First-principles data

Mg2Rh3Zr3 in P63/mcm was studied in r2SCAN, where its Zr 4d partial density of states at the Fermi level per eV per Zr atom equals 1.06 and its Rh 4d partial density of states at the Fermi level per eV per Rh atom equals 0.33.